Computed values

crystal & space group & system & functional & mean atomic volume [Å^3/atom] \\
\hline
CoAg3Cu2 & C2/m & - & EAM (force field) & 14.7 \\
Mo0.85Hf0.15Se2 & R3m & random-alloy phase & r²SCAN+rVV10 & 21.1 \\
Hg2Zn2Se3Te & R3m & - & Stillinger-Weber (force field) & 26.8 \\
wurtzite MgSe & P6_3mc & - & DFT-r2SCAN & 26.2 \\
Y2SnTe & R-3m & - & r²SCAN+rVV10 & 29.8 \\
MgMnSnS4 & Imma & - & DFT-r2SCAN & 21.5 \\
YFeSc2O6 & Pnma & - & r²SCAN+U & 12.9 \\
KMgTiCl6 & C2/c & - & r²SCAN+U+rVV10 & 26.6 \\